[r2SCAN] Co3PtO6 (R3): net magnetic moment = 7.0 μB per formula unit
[r2SCAN] CaNbO3 (Pnma): net magnetic moment = 0.00 μB per formula unit